Crystal  Space group  Theory  Result
LaHfNbO6  C2  GGA-PBE  unit cell volume (Z = 4) 512.6 Å³
BaLaO  P4/nmm  AM05  unit cell volume (6 atoms) 226.6 Å³